Computed values

Compound  Symmetry  experiment  Theory  Result
Br2MoO  P42/mcm  -  r2SCAN+U+rVV10  shear modulus 26 GPa; elastic modulus 63 GPa
C2CuF6O6S2  P-1  -  r2SCAN+rVV10  shear modulus 12.3 GPa; elastic modulus 30.9 GPa; Poisson ratio (ν) 0.25; density 2.89 g/cm^3; bulk modulus 20.4 GPa; elastic anisotropy (universal index) 1.6
TmCoC2  Amm2  -  r²SCAN  shear modulus 108 GPa; elastic modulus 272 GPa; Poisson ratio (ν) 0.26; density 9.16 g/cm^3; bulk modulus 178 GPa; elastic anisotropy (universal index) 0.49
Fe17O32Rb13  I-4  -  r2SCAN+U  shear modulus 25 GPa; elastic modulus 65 GPa
FeNb3Ta2  Cmmm  -  r²SCAN  shear modulus 49.0 GPa; elastic modulus 135 GPa; Poisson ratio (ν) 0.37; density 11.4 g/cm^3; bulk modulus 175 GPa; elastic anisotropy (universal index) 0.75
rhombohedral FGdO  -  FGdO (phase not stated): density 7.67 g/cm³  r²SCAN  shear modulus 65.0 GPa; elastic modulus 169 GPa; Poisson ratio (ν) 0.30; density 7.70 g/cm^3; bulk modulus 140 GPa; elastic anisotropy (universal index) 0.36
La3Mg2Ni4  C2/m  -  r²SCAN  shear modulus 15.2 GPa; elastic modulus 41.8 GPa; Poisson ratio (ν) 0.38; density 6.08 g/cm^3; bulk modulus 52.2 GPa; elastic anisotropy (universal index) 3.7
BNb2Sn  P63/mmc  -  r²SCAN  shear modulus 82.6 GPa; elastic modulus 211 GPa; Poisson ratio (ν) 0.28; density 7.97 g/cm^3; bulk modulus 160 GPa; elastic anisotropy (universal index) 0.54
BiKP2S6  P21  -  r²SCAN  shear modulus 9.3 GPa; elastic modulus 23.3 GPa; Poisson ratio (ν) 0.26; density 3.33 g/cm^3; bulk modulus 15.3 GPa; elastic anisotropy (universal index) 1.1
K3S3Ti  C2/m  -  r²SCAN  shear modulus 10 GPa; elastic modulus 26 GPa
GdILi2O6  R-3  -  r²SCAN  shear modulus 63.1 GPa; elastic modulus 159 GPa; Poisson ratio (ν) 0.26; density 5.54 g/cm^3; bulk modulus 112 GPa; elastic anisotropy (universal index) 0.93
C3Ir2Ti4  P-3m1  -  r²SCAN  shear modulus 148 GPa; elastic modulus 370 GPa
Ba2ZrSe2S2  I4/mmm  -  r2SCAN+rVV10  shear modulus 30.4 GPa; elastic modulus 77.8 GPa; Poisson ratio (ν) 0.28; density 4.82 g/cm^3; bulk modulus 58.3 GPa; elastic anisotropy (universal index) 0.74
FeLa2N3  Immm  -  r²SCAN  shear modulus 84.3 GPa; elastic modulus 214 GPa; Poisson ratio (ν) 0.27; density 6.96 g/cm^3; bulk modulus 156 GPa; elastic anisotropy (universal index) 0.07
Ga3Ti5Zn  P63/mcm  -  r²SCAN  shear modulus 79 GPa; elastic modulus 195 GPa
GeMg2O4  Imma  GeMg2O4 (spinel, Fd-3m): shear modulus 110 GPa (single crystal, 298 K)  r²SCAN  shear modulus 100 GPa; elastic modulus 248 GPa